| Crystal | Space group | System | Theory | Remark | Result | experiment |
|---|---|---|---|---|---|---|
| Tl$_3$AsSe$_3$ | R3m | - | r2SCAN and r2SCAN+rVV10 | signs depend on the cell's orientation | ions' part of the Pockels coefficient (r51) 3.24 pm/V; ions' part of the Pockels coefficient (r33) 2.16 pm/V; ions' part of the Pockels coefficient (r13) 1.86 pm/V; ions' part of the Pockels coefficient (r22) -0.33 pm/V | - |
| HoB12 | Fm-3m | - | DFT-r2SCAN | - | density 4.69 g/cm³; energy above competing phases -18 meV/atom; states at Fermi level 0.07 per eV per atom | density 4.652 g/cm³ (X-ray density) |
| hydrogenated amorphous silicon, with 10% H | - | holes trapped by the film itself, mean over sites | DFT-HSE06 | this method missed its lab check in oxides; a learned potential made the glass | vertical level above valence band (charge +1 to 0) 0.42 eV; vertical level below conduction band (charge +1 to 0) 1.05 eV | - |
| iron germanide (Fe$_{13}$Ge$_3$) | Pm-3m | - | DFT-PBEsol | - | current weighted mean free path at 300 K 6.7 nm; currents spin polarisation towards the majority 60 % | - |
| lanthanum yttrium phosphide (LaY$_5$P$_6$) | C2/m | - | DFT-r2SCAN | - | states at the Fermi level per eV per atom of its element (La 5d) 0.073; states at the Fermi level per eV per atom of its element (La 4f) 0.019; states at the Fermi level per eV per atom of its element (Y 4d) 0.060; states at the Fermi level per eV per atom of its element (P 3p) 0.065 | - |
| O3-type CrNaS$_2$ | R-3m | - | GW (G₀W₀@r2SCAN) | - | calculated least direct gap 2.75 eV; calculated band gap with spin-orbit coupling 2.75 eV; distance between the two spins' valence tops 0.40 eV; distance between the two spins' conduction bottoms 0.13 eV; quasiparticle weight at valence top 0.69; quasiparticle weight at conduction bottom 0.69 | - |
| Sr2Ir2Ga3 | C2/m | - | DFT-r2SCAN | - | resistivity times mean free path along worst axis 37.0 ×10⁻¹⁶ Ω m² | - |
| C$_{18}$H$_{28}$MnN$_6$O$_2$S$_2$ | P-1 | - | r2SCAN+rVV10 | - | electron effective mass 5.30 m_e | - |